Simulation summary

[DFT-PBE] Cu2CoSnS4 (copper cobalt tin sulphide) in I-42m, No. 121: formation energy = -0.33 eV/atom
[DFT-r2SCAN] SrGaS3 in Cmmm: formation energy = -1.28 eV/atom